Substitutional antimony on the hafnium site in amorphous AlHfO (atomic ratio Al:Hf:O = 25:12.5:62.5) was studied in HSE06 (remark: this method missed its lab check; a learned potential made the glass), where its standard deviation over sites of the vertical level above valence band (charge +1 to 0) equals 0.26 eV, its standard deviation over sites of the vertical level above valence band (charge 0 to +1) equals 0.50 eV, its standard deviation over sites of the vertical level above valence band (charge 0 to -1) equals 0.38 eV and its standard deviation over sites of the vertical level above valence band (charge -1 to 0) equals 0.42 eV.

Within HSE06, substitutional chlorine on the oxygen site in amorphous SrTiO (atomic ratio Sr:Ti:O = 20:20:60) (remark: this method missed its lab check; a learned potential made the glass) is found to have a standard deviation over sites of the vertical level above valence band (charge 0 to +1) of 0.25 eV.

Within HSE06, substitutional niobium on the aluminum site in amorphous LaAlO (atomic ratio La:Al:O = 20:20:60) (remark: this method missed its lab check; a learned potential made the glass; only 2 of 6 sites gave a value) is found to have a standard deviation over sites of the vertical level above valence band (charge +1 to 0) of 0.12 eV and a standard deviation over sites of the vertical level above valence band (charge 0 to -1) of 0.01 eV.

Within HSE06, antisite hafnium on the silicon site in amorphous HfSiO (atomic ratio Hf:Si:O = 16.7:16.7:66.7) (remark: this method missed its lab check; a learned potential made the glass) is found to have a standard deviation over sites of the vertical level above valence band (charge +1 to 0) of 0.27 eV.

Within HSE06, a platinum interstitial defect in amorphous TiO (atomic ratio Ti:O = 33.3:66.7) (remark: this method missed its lab check; a learned potential made the glass; often inside a band) is found to have a standard deviation over sites of the vertical level above valence band (charge +3 to +4) of 0.35 eV.

Within HSE06, substitutional niobium on the lanthanum site in amorphous LaSiO (atomic ratio La:Si:O = 18.2:18.2:63.6) (remark: this method missed its lab check; a learned potential made the glass) is found to have a standard deviation over sites of the vertical level above valence band (charge +2 to +1) of 0.24 eV, a standard deviation over sites of the vertical level above valence band (charge +1 to +2) of 0.22 eV, a standard deviation over sites of the vertical level above valence band (charge +1 to 0) of 0.11 eV, a standard deviation over sites of the vertical level above valence band (charge 0 to +1) of 0.36 eV and a standard deviation over sites of the vertical level above valence band (charge -1 to 0) of 0.36 eV.

Within HSE06, substitutional phosphorus on the tungsten site in amorphous WO (atomic ratio W:O = 25:75) (remark: this method missed its lab check; a learned potential made the glass; only 2 of 6 sites gave a value) is found to have a standard deviation over sites of the vertical level above valence band (charge -1 to 0) of 0.11 eV.

Substitutional platinum on the silicon site in amorphous SiNO (atomic ratio Si:N:O = 36.4:18.2:45.5) was studied in HSE06 (remark: this method missed its lab check in oxides; a learned potential made the glass; HSE06 spreads holes too much in silica; only 3 of 6 sites gave a value; often inside a band), where its standard deviation over sites of the vertical level above valence band (charge 0 to +1) equals 0.60 eV.

O vacancy in amorphous La2Hf2O7 was studied in HSE06 (remark: this method missed its lab check; a learned potential made the glass; only 3 of 6 sites gave a value), where its standard deviation over sites of the vertical level above valence band (charge -1 to -2) equals 0.11 eV.

Within HSE06, As on O's site in amorphous Al2O3 (remark: this method missed its lab check; a learned potential made the glass; often inside a band) is found to have a standard deviation over sites of the vertical level above valence band (charge +1 to 0) of 0.23 eV.

Interstitial Co in amorphous HfO2 was studied in HSE06 (remark: this method missed its lab check; a learned potential made the glass; often inside a band), where its standard deviation over sites of the vertical level above valence band (charge +2 to +3) equals 0.22 eV.

A native oxygen interstitial in amorphous ZrAlO (atomic ratio Zr:Al:O = 18.2:18.2:63.6) was studied in HSE06 (remark: this method missed its lab check; a learned potential made the glass; only 2 of 6 sites gave a value), where its standard deviation over sites of the vertical level above valence band (charge -1 to 0) equals 0.14 eV.

Within HSE06, substitutional tin on the silicon site in amorphous SiO (atomic ratio Si:O = 33.3:66.7) (remark: this method missed its lab check; a learned potential made the glass; HSE06 spreads holes too much in silica) is found to have a standard deviation over sites of the vertical level above valence band (charge +1 to 0) of 0.45 eV, a standard deviation over sites of the vertical level above valence band (charge 0 to -1) of 0.11 eV, a standard deviation over sites of the vertical level above valence band (charge -1 to 0) of 0.22 eV and a standard deviation over sites of the vertical level above valence band (charge -2 to -1) of 0.39 eV.

Substitutional arsenic on the nitrogen site in amorphous Si3N4 was studied in HSE06 (remark: this method missed its lab check in oxides; a learned potential made the glass; only 2 of 6 sites gave a value), where its standard deviation over sites of the vertical level above valence band (charge -1 to 0) equals 0.73 eV.

Holes trapped by the film itself in amorphous AlMgO (atomic ratio Al:Mg:O = 28.6:14.3:57.1) was studied in HSE06 (remark: this method missed its lab check; a learned potential made the glass), where its standard deviation over sites of the vertical level above valence band (charge +1 to 0) equals 0.38 eV.

N on O's site in amorphous Ta2O5 was studied in HSE06 (remark: this method missed its lab check; a learned potential made the glass), where its standard deviation over sites of the vertical level above valence band (charge 0 to +1) equals 0.28 eV, its standard deviation over sites of the vertical level above valence band (charge 0 to -1) equals 0.28 eV and its standard deviation over sites of the vertical level above valence band (charge -1 to 0) equals 0.21 eV.

Within HSE06, a cobalt interstitial defect in amorphous ZrO (atomic ratio Zr:O = 33.3:66.7) (remark: this method missed its lab check; a learned potential made the glass) is found to have a standard deviation over sites of the vertical level above valence band (charge +3 to +2) of 0.44 eV, a standard deviation over sites of the vertical level above valence band (charge +2 to +1) of 0.29 eV, a standard deviation over sites of the vertical level above valence band (charge +1 to +2) of 0.25 eV and a standard deviation over sites of the vertical level above valence band (charge 0 to +1) of 0.34 eV.